First-principles data

r2SCAN+rVV10 gives TiLiK2As2 in Ibam, #72 (300 K) a size of cubic forces relative to harmonic forces in per cent for classical thermal motion of 20, a percentage share of four-phonon interactions in the scattering of heat-conducting phonons of 12 and a coherences' conductivity κC as a percentage of total lattice thermal conductivity of 3. r2SCAN gives wurtzite CdO in P63mc (at 300 K) a size of cubic forces relative to harmonic forces in per cent for classical thermal motion of 26, a percentage share of four-phonon interactions in the scattering of heat-conducting phonons of 18 and a coherences' conductivity κC as a percentage of total lattice thermal conductivity of 1. r2SCAN predicts that Ag2SnGeS4 in Pmn21 (at 300 K) has a size of cubic forces relative to harmonic forces in per cent for classical thermal motion of 23, a percentage share of four-phonon interactions in the scattering of heat-conducting phonons of 20 and a coherences' conductivity κC as a percentage of total lattice thermal conductivity of 18. r2SCAN+U gives Ag2NiRhF8 in P2/m (at 300 K) a size of cubic forces relative to harmonic forces in per cent for classical thermal motion of 21, a percentage share of four-phonon interactions in the scattering of heat-conducting phonons of 22 and a coherences' conductivity κC as a percentage of total lattice thermal conductivity of 26.